r2SCAN gives Ga2Co3CrV2 (Pn-3m, no. 224) a nearest-neighbour bond length d(Cr–Ga) of 2.49 Å, a nearest-neighbour bond length d(V–Co) of 2.49 Å and a nearest-neighbour bond length d(V–Cr) of 2.49 Å.

r2SCAN gives ScAgSeS (Cm, no. 8) a nearest-neighbour bond length d(Sc–S) of 2.59 Å, a nearest-neighbour bond length d(Ag–S) of 2.66 Å and a nearest-neighbour bond length d(Sc–Se) of 2.71 Å.

r2SCAN predicts that SnZrAg2 (P4/mmm, no. 123) has a smallest silver–silver separation d_min of 2.93 Å and a nearest-neighbour bond length d(Zr–Sn) of 2.93 Å.

r2SCAN predicts that La2Pt4CuSi3 (P-4m2) has a nearest-neighbour bond length d(Pt–Si) of 2.40 Å, a nearest-neighbour bond length d(Pt–Cu) of 2.50 Å and a nearest-neighbour bond length d(La–Cu) of 3.20 Å.

r2SCAN predicts that SnNaRbF6 (P-31c, no. 163) has a nearest-neighbour bond length d(Sn–F) of 1.98 Å, a nearest-neighbour bond length d(Na–F) of 2.30 Å and a nearest-neighbour bond length d(Rb–F) of 2.83 Å.

r2SCAN+rVV10 gives Ta2AgF12 (P-1, no. 2) a nearest-neighbour bond length d(Ta–F) of 1.84 Å and a nearest-neighbour bond length d(Ag–F) of 2.10 Å.

r2SCAN predicts that AlCuMgCa (C2/m, no. 12) has a nearest-neighbour bond length d(Cu–Al) of 2.51 Å, a nearest-neighbour bond length d(Mg–Cu) of 2.68 Å and a nearest-neighbour bond length d(Ca–Cu) of 2.99 Å.

r2SCAN+U gives NiBeGe2O6 (C2/c, no. 15) a nearest-neighbour bond length d(Be–O) of 1.64 Å, a nearest-neighbour bond length d(Ge–O) of 1.73 Å and a nearest-neighbour bond length d(Ni–O) of 2.03 Å.

r2SCAN+rVV10 gives KSn2Cl5 (I4/mcm) a nearest-neighbour bond length d(Sn–Cl) of 2.60 Å and a nearest-neighbour bond length d(K–Cl) of 3.33 Å.

r2SCAN gives ordered ZrIn0.8Ga0.2 (P4/mmm, no. 123) a nearest-neighbour bond length d(Zr–Ga) of 2.92 Å, a smallest indium–indium separation d_min of 3.12 Å and a smallest zirconium–zirconium separation d_min of 3.12 Å.

r2SCAN predicts that La2Ni3Ga5 (Ibam) has a nearest-neighbour bond length d(Ni–Ga) of 2.44 Å and a nearest-neighbour bond length d(La–Ni) of 3.09 Å.

r2SCAN+U predicts that Mn2CuRb3Cl9 (C2/m, no. 12) has a nearest-neighbour bond length d(Cu–Cl) of 2.34 Å, a nearest-neighbour bond length d(Mn–Cl) of 2.42 Å and a nearest-neighbour bond length d(Rb–Cl) of 3.33 Å.

r2SCAN predicts that Mo5Rh6Pd (Immm) has a nearest-neighbour bond length d(Mo–Rh) of 2.68 Å and a nearest-neighbour bond length d(Rh–Pd) of 2.75 Å.

r2SCAN predicts that PtRuFeNb (Pmmm, no. 47) has a nearest-neighbour bond length d(Fe–Pt) of 2.67 Å and a nearest-neighbour bond length d(Nb–Ru) of 2.67 Å.

r2SCAN+rVV10 gives NaAgMg2Br6 (C2/c) a nearest-neighbour bond length d(Mg–Br) of 2.46 Å, a nearest-neighbour bond length d(Ag–Br) of 2.80 Å and a nearest-neighbour bond length d(Na–Br) of 2.89 Å.

r2SCAN gives Mn9Ti2Hf (C2/m, no. 12) a smallest manganese–manganese separation d_min of 2.40 Å, a nearest-neighbour bond length d(Ti–Mn) of 2.78 Å and a nearest-neighbour bond length d(Hf–Mn) of 2.86 Å.

r2SCAN+rVV10 predicts that CuRb2Cl7 (I4/mmm, no. 139) has a nearest-neighbour bond length d(Cu–Cl) of 2.18 Å, a smallest chlorine–chlorine separation d_min of 2.28 Å and a nearest-neighbour bond length d(Rb–Cl) of 3.64 Å.

r2SCAN predicts that EuLi2SiSe4 (I-42m, no. 121) has a nearest-neighbour bond length d(Si–Se) of 2.28 Å, a nearest-neighbour bond length d(Li–Se) of 2.57 Å and a nearest-neighbour bond length d(Eu–Se) of 3.23 Å.

r2SCAN predicts that TiNiIrAl (F-43m) has a nearest-neighbour bond length d(Ni–Al) of 2.60 Å, a nearest-neighbour bond length d(Ti–Ir) of 2.60 Å and a nearest-neighbour bond length d(Ti–Ni) of 2.60 Å.

r2SCAN+rVV10 gives Sn3Ag2Se4 (C2/m, no. 12) a nearest-neighbour bond length d(Ag–Se) of 2.70 Å and a nearest-neighbour bond length d(Sn–Se) of 2.80 Å.

r2SCAN gives PtCdF6 (R-3, no. 148) a nearest-neighbour bond length d(Pt–F) of 1.94 Å and a nearest-neighbour bond length d(Cd–F) of 2.23 Å.

r2SCAN predicts that La2As4O9 (P-1, no. 2) has a nearest-neighbour bond length d(As–O) of 1.72 Å and a nearest-neighbour bond length d(La–O) of 2.40 Å.

r2SCAN predicts that VNb2Ti2B6 (Cmmm, no. 65) has a smallest boron–boron separation d_min of 1.72 Å, a nearest-neighbour bond length d(Nb–B) of 2.34 Å, a nearest-neighbour bond length d(Ti–B) of 2.35 Å and a nearest-neighbour bond length d(V–B) of 2.39 Å.

r2SCAN gives Zn17NbZr (R3m, no. 160) a smallest zinc–zinc separation d_min of 2.44 Å, a nearest-neighbour bond length d(Nb–Zn) of 2.88 Å and a nearest-neighbour bond length d(Zr–Zn) of 3.01 Å.